DFT results

trigonal RbTlPbF6 (space group P312)
functional: r2SCAN meta-GGA
unit-cell volume: 190.6 Å³
number of atoms in the cell: 9

rock-salt InP (space group Fm-3m)
functional: DFT-LDA
unit-cell volume (8 atoms): 162.2 Å³
volume per atom: 20.27 Å³

monoclinic La2O2(O2) (space group C2/m)
functional: r2SCAN+rVV10
unit-cell volume (12 atoms): 184.1 Å³

Al4B2As5Sb (space group P3m1)
functional: DFT-LDA
unit-cell volume: 242.1 Å³
number of atoms in the cell: 12

orthorhombic HfTiO4 (space group Pmmn)
functional: MACE-MPA-0 (machine-learned potential)
unit-cell volume: 129.9 Å³
number of atoms in the cell: 12

C4H9N3O6 (space group P1)
functional: r2SCAN+rVV10
unit-cell volume (44 atoms): 396.0 Å³
volume per atom: 9.000 Å³

cubic Mg6TiO8 (space group Fm-3m)
functional: HSE06 hybrid DFT
unit-cell volume (60 atoms): 597.6 Å³
volume per atom: 9.960 Å³

tetragonal ScAsS (space group P4/nmm)
functional: r2SCAN meta-GGA
unit-cell volume (6 atoms): 109.1 Å³

cubic CdZn3Te4 (space group P-43m)
functional: HSE06 hybrid DFT
unit-cell volume (8 atoms): 244.4 Å³

MgFe2Ni3Sb3 (space group P63mc)
functional: r2SCAN meta-GGA
unit-cell volume (Z = 2): 317.7 Å³
volume per atom: 17.65 Å³

orthorhombic ScCu4Al (space group Cmmm)
functional: r2SCAN meta-GGA
unit-cell volume (12 atoms): 169.7 Å³
volume per atom: 14.14 Å³

cubic Fe2RuGa (space group Fm-3m)
functional: SevenNet-l3i5 (machine-learned potential)
unit-cell volume: 209.7 Å³
number of formula units Z: 4

rhombohedral PtTi8As4Te8 (space group R-3m)
functional: r2SCAN meta-GGA
unit-cell volume (hexagonal axes, Z = 3): 1400 Å³

monoclinic Mg2SnO2Se2 (space group Cm)
functional: DFT-LDA
unit-cell volume: 570.0 Å³
number of formula units Z: 4

wolframite-type NiMoO4 (space group P2/c)
functional: r2SCAN+U
unit-cell volume: 127.6 Å³
number of formula units Z: 2

trigonal RaHg2P2 (space group P-3m1)
functional: DFT (PBEsol)
unit-cell volume: 129.6 Å³
number of formula units Z: 1

Hg4CdSSe4 (space group Imm2)
functional: r2SCAN meta-GGA
unit-cell volume: 575.8 Å³
number of atoms in the cell: 20

orthorhombic Zr3Co2Si7 (space group Cmmm)
functional: DFT (PBE)
unit-cell volume (Z = 2): 361.0 Å³

trigonal CsNaGeF6 (space group P312)
functional: r2SCAN meta-GGA
unit-cell volume: 168.9 Å³
number of formula units Z: 1

orthorhombic CaCu2O3 (space group Pmmn)
functional: r2SCAN meta-GGA
unit-cell volume (12 atoms): 146.3 Å³

hexagonal Ba3Ir (space group P63/mcm)
functional: r2SCAN+rVV10
unit-cell volume: 391.2 Å³
number of atoms in the cell: 8

Sr3PtCd5 (space group C2)
functional: r2SCAN meta-GGA
unit-cell volume: 987.5 Å³
number of formula units Z: 4

Chevrel-phase Mo3S4
functional: SOGGA
unit-cell volume (hexagonal axes, 42 atoms): 772.8 Å³

1T-TiTe2 (space group P-3m1)
functional: r2SCAN+D4
unit-cell volume: 83.10 Å³
number of atoms in the cell: 3